DFT results

We ran DFT (PBEsol) on TiTaReAu in P4/nmm and found that its net magnetization is 0.00 μ_B/atom.

When Y3Pd3Al in Cmcm is calculated with r2SCAN meta-GGA, the volume-normalised absorption cross-section of a small spherical particle in water over 400–700 nm is 30 μm²/μm³ and the volume-normalised absorption cross-section of a small spherical particle in water over 700–1350 nm is 4.8 μm²/μm³.